Calculations on L10 AuFe with PBEsol yield a unit-cell volume of 28.84 Å³ and a number of formula units Z of 1.
With r2SCAN, we obtain for Ag7PdAl in Imm2 a unit cell volume of 301.1 Å³ and a number of atoms in the cell of 18.
Calculations on FeCo4Ni4 in I4/mmm with PBEsol yield a unit cell volume of 188.3 Å³, a number of atoms in the cell of 18 and a volume per atom of 10.46 Å³.
With r2SCAN, we obtain for tetragonal BiZn₄CsAs₂ in P4/mmm a conventional cell volume of 203.1 Å³, a number of atoms in the cell of 8 and a volume per atom of 25.39 Å³.
With r²SCAN+rVV10, we obtain for Mg2Pd3Zn in P4/mmm a volume of the unit cell of 89.39 Å³, a number of formula units Z of 1 and a volume per atom of 14.90 Å³.
Calculations on Mg3Zn4Si2 in P-62m with HSEsol+SOC yield a unit cell volume of 149.7 Å³, a number of atoms in the cell of 9 and a volume per atom of 16.63 Å³.
With r2SCAN, we obtain for monoclinic Ru₂Sc₃Lu₃ in C2 a volume of the unit cell (32 atoms) of 713.0 Å³ and a volume per atom of 22.28 Å³.
Calculations on tetragonal ZnMn₂Sr₂As₂O₂ in I4/mmm with r2SCAN yield a unit cell volume of 318.8 Å³ and a number of atoms in the cell of 18.
Calculations on trigonal Sn₂HfS₄Se₂ in P3̄m1 with optB88-vdW yield a cell volume V (Z = 1) of 219.1 Å³ and a volume per atom of 24.34 Å³.
Calculations on rhombohedral HfCaAs₂ in R3̄m with rev-vdW-DF2 yield a cell volume V (hexagonal axes, Z = 3) of 273.6 Å³.
Calculations on monoclinic PbZrSr₂O₆ in C2/m with SevenNet-0 (machine-learned potential) yield a cell volume V of 297.3 Å³ and a number of formula units Z of 2.
With r2SCAN, we obtain for rhombohedral LiTaB₂O₆ in R3̄ a volume of the conventional unit cell (hexagonal axes) of 295.5 Å³ and a number of atoms in the cell of 30.
Calculations on orthorhombic In₄P₂BiSb in Pmm2 with PBE yield a cell volume (8 atoms) of 255.4 Å³.
Calculations on monoclinic PbSi₃O₈ in P2/m with r2SCAN yield a unit cell volume (12 atoms) of 110.2 Å³.
Calculations on triclinic LiSc₂Cr₃O₁₂C₂ in P1̄ with r2SCAN yield a volume of the unit cell (Z = 1) of 208.6 Å³.
Calculations on tetragonal BeGeF₄ in P4/n with r²SCAN+rVV10 yield a cell volume (12 atoms) of 143.3 Å³ and a volume per atom of 11.94 Å³.